First-principles data

Crystal  Symmetry  Theory  E_pin(p-type) − E_VBM [eV]  n-type doping limit below the conduction band minimum [eV]  Larger of the n-type and p-type doping limits [eV]
MgCd2ZnSe4  I-4, No. 82  the study of doping limits (r²SCAN, against HSE06's band edges)  0.03  -0.55  0.03